DFT (r2SCAN) predicts that ZnRuZr6 (I4/mmm) has a C11 of 165 GPa, a C12 of 89.9 GPa, a C13 of 92.4 GPa, a C33 of 143 GPa, a C44 of 65.1 GPa and a C66 of 53.7 GPa.
DFT (r2SCAN) predicts that Ag2LaSr2 (P4/mbm) has a C11 of 50.1 GPa, a C12 of 25.3 GPa, a C13 of 25.0 GPa, a C33 of 39.5 GPa, a C44 of 14.9 GPa and a C66 of 14.5 GPa.
DFT (r2SCAN) predicts that NiCrP (P-62m) has a C11 of 286 GPa, a C12 of 103 GPa, a C13 of 109 GPa, a C33 of 266 GPa and a C44 of 101 GPa.
DFT (r2SCAN) predicts that Ag3Pd4Mn (I4/mmm) has a C11 of 177 GPa, a C12 of 98.2 GPa, a C13 of 133 GPa, a C33 of 162 GPa, a C44 of 77.8 GPa and a C66 of 45.7 GPa.
r2SCAN+rVV10 gives Y6Si2Te3S (C2/m) a C46 of -9.3 GPa.
DFT (r2SCAN) gives CrMoSi4 (C2/m) a C44 of 202 GPa, a C55 of 199 GPa, a C66 of 215 GPa, a C15 of -0.4 GPa, a C25 of -8.1 GPa and a C35 of 43.3 GPa.
r2SCAN+rVV10 predicts that C7H6CuN4 (Cmcm) has a C11 of 80.5 GPa, a C12 of 22.6 GPa, a C13 of 27.7 GPa, a C22 of 21.7 GPa, a C23 of 19.2 GPa and a C33 of 42.2 GPa.
DFT (r2SCAN) predicts that CrAsSe (P213) has a C11 of 188 GPa, a C12 of 39.8 GPa and a C44 of 53.3 GPa.